SrCaAu<sub>2</sub>Al<sub>2</sub> (space group No. 164), at the lattice parameters of SrCaAu<sub>2</sub>Ga<sub>2</sub> by DFT (PBEsol) → product of resistivity and electron mean free path along the c direction 20.52 10⁻¹⁶ Ω m²
theta-Al2Cu (space group I4/mcm) by r2SCAN meta-GGA → product of resistivity and electron mean free path along the c direction 6.906 10⁻¹⁶ Ω m²